## YUSe₄ (C2/m, monoclinic)
r2SCAN+rVV10 shifted to the HSE06 gap results
refractive index extrapolated to infinite wavelength: 2.70
high-frequency dielectric constant: 7.31
refractive index at 589 nm: 3.35
Δn(λ → ∞): 0.351
refractive-index anisotropy at 589 nm: 0.714
photon energy hν at the 1 per micron onset of direct absorption: 1.88 eV

## LiC₂HO₂ (P1̄, triclinic), (010) surface, 9.4 Å film
PBEsol results
film thickness measured between the outermost atomic centers: 7.768 Å
closest atom–atom distance: 1.095 Å

## CaMg₃SiN₄ (I4₁/a, tetragonal), magnesium-site manganese (MnMg), site 16f at 0.02 0.09 0.06
r2SCAN with HSE06 band edges results
zero-phonon line (ZPL) for electron capture at q = +1: 2.14 eV
structural relaxation energy after a defect of charge +1 captures an electron: 0.87 eV
average phonon energy for electron capture in charge state +1: 78 meV
Huang–Rhys factor (lower bound) for electron capture in the +1 charge state: 11.2
PL band maximum ħω_max for radiative capture of a CBM electron in charge state +1: 1.27 eV

## Zr₃PtC (Cmcm, orthorhombic)
r2SCAN results
ε2 at 0.5 eV excluding the intraband (Drude) term: 63
ε2 at 0.75 eV excluding the intraband (Drude) term: 50
ε2 at 1 eV excluding the intraband (Drude) term: 34
ε2 at 1.25 eV excluding the intraband (Drude) term: 32
ε2 at 1.5 eV excluding the intraband (Drude) term: 27
ε2 at 2 eV excluding the intraband (Drude) term: 19

## MgZr₂N₃ (C2/m, monoclinic)
r2SCAN results
D_calc: 5.93 g cm⁻³
decomposition energy (negative if stable): 31 meV atom⁻¹
E_coh per atom: 6.29 eV atom⁻¹
electronic DOS g(EF): 0.23 per eV per atom

## CaMg₁₄Zr (P6̄m2, hexagonal)
r2SCAN results
electronic density of states at the Fermi level N(EF): 0.53 per eV per atom

## ordered In₀.₂₅Al₀.₇₅P (Cm, monoclinic), neutral interstitial indium (Inᵢ), 48-atom cell
r2SCAN results
max. displacement of host atoms: 0.158 Å

## Ag₁₅In₄Sb (P4/mmm, tetragonal)
r2SCAN results
mean atomic volume: 18.6 A^3/atom

## stishovite (SiO2) (P42/mnm)
derived from r2SCAN, and from the RPA on the lowest face (on RPBE's orbitals, with r2SCAN's relaxation) results
Griffith fracture toughness (RPA): 1.223 MPa √m

## Mg₂IrPt₉ (P4/mmm, tetragonal)
r2SCAN results
Ir 5d partial density of states at the Fermi level per eV per Ir atom: 1.24
Pt 5d partial density of states at the Fermi level per eV per Pt atom: 0.89

## C3H3BrO2 (Cmc21), at 4 GPa
r2SCAN+D3(BJ) results
E_onset (α = 10 μm⁻¹): 2.969 eV
reflectance R at λ = 589 nm: 13.93 %
refractive index at 589 nm: 2.191
extinction coefficient κ (λ = 589 nm): 0.000
refractive index at 193 nm: 1.904
extinction coefficient κ (λ = 193 nm): 0.796

## Cu2In2SeS3 (C2)
HSE06 with spin–orbit coupling results
undoped electrical conductivity over relaxation time along the best-conducting direction at 600 K: 0.00015 ×10¹⁸ per Ω m s
undoped electrical conductivity over relaxation time along the best-conducting direction at 900 K: 0.0093 ×10¹⁸ per Ω m s
undoped σ/τ along the second-best conducting axis at 600 K: 0.00014 ×10¹⁸ per Ω m s
undoped σ/τ along the second-best conducting axis at 900 K: 0.0091 ×10¹⁸ per Ω m s
undoped σ/τ along the least conducting axis at 600 K: 0.00013 ×10¹⁸ per Ω m s
undoped σ/τ along the least conducting axis at 900 K: 0.0085 ×10¹⁸ per Ω m s

## 2H-LiNbS₂, holes
HSE06 with spin–orbit coupling results
thermoelectric power at 600 K and a carrier density of 1e+18 cm⁻³: 501 μV K⁻¹
thermoelectric power at 600 K and a carrier density of 1e+19 cm⁻³: 305 μV K⁻¹
thermoelectric power at 600 K and a carrier density of 1e+20 cm⁻³: 135 μV K⁻¹

## BaEuI₂Br₂ (P2/c, monoclinic)
r2SCAN+rVV10 results
distance to the convex hull: 94 meV atom⁻¹
E_coh per atom: 3.90 eV atom⁻¹
D_calc: 4.80 g cm⁻³
formation energy with SOC: -2.140 eV atom⁻¹

## C₁₂H₄Cl₃O₅S₅ (P1̄, triclinic)
r2SCAN+rVV10 results
avg. Bader vol. (C): 9.7 Å³
avg. Bader vol. (H): 4.7 Å³
avg. Bader vol. (O): 16.9 Å³
avg. Bader vol. (S): 19.0 Å³
avg. Bader vol. (Cl): 27.4 Å³

## Ba₂UO₂(PO₄)₂ (P1̄, triclinic), at 300 K
r2SCAN results
percentage ratio of third-order to harmonic forces under classical thermal sampling: 14
4ph percentage of the scattering rate of heat-carrying modes: 17
percentage of lattice thermal conductivity from wave-like tunnelling: 23